DFT results

At the r²SCAN level, CsRb2RhF6 (R-3) shows a unit-cell volume (hexagonal axes) of 605.1 Å³, a number of formula units Z of 3 and a volume per atom of 20.17 Å³.